DFT results

r2SCAN+rVV10 predicts that ordered RhAs0.8P0.2 [P4/mmm, no. 123] has a ΔEf of -0.26 eV per atom.

r2SCAN gives a randomly substituted solid solution of BN1−xAsx (x = 0.077) [F-43m, no. 216] a ΔEf of -0.98 eV per atom.

r2SCAN gives Hf2Pd3Cu4 [C2/m, no. 12] a ΔEf of -0.42 eV per atom.

r2SCAN+rVV10 predicts that AuTeCl8 [P-1, no. 2] has a ΔEf of -0.61 eV per atom.

r2SCAN+U predicts that TbCrO3 [Pnma] has a ΔEf of -3.24 eV per atom.

r2SCAN gives KSrNb2O6 [Fm-3m, no. 225] a ΔEf of -2.98 eV per atom.

r2SCAN gives KCuSe [P63/mmc] a ΔEf of -0.81 eV per atom.

r2SCAN gives NaCeGe2N4 [I-4, no. 82] a ΔEf of -0.66 eV per atom.